Pt2Rh3Fe2 (Cmmm) was studied in r²SCAN, where its average volume per atom equals 14 Å³ per atom.